First-principles data

## iridium germanide IrGe₄ (P3₁21), (101̄1) slab
DFT-r2SCAN results
surface energy: 0.9 J/m²